Within PBE+U, LuGdRu2C4 (Pmma) is found to have a largest spin moment on one atom of 6.880 μB.
Within vdW-DF, a 2D form of VTeSe (bilayer, 0° twist, Se at the hollow site) is found to have a largest spin moment on one atom of 0.991 μB.